DFT results

At the r2SCAN level, ScCo2Sb in Fm-3m shows a site magnetic moment (max.) of 1.27 μ_B, a magnetization of 0.39 T, a magnitude of the spin polarisation of the Fermi-level density of states of 100 % and a magnetic energy difference ΔE = E_other − E_FM (lowest-energy other order) of 146 meV per magnetic atom.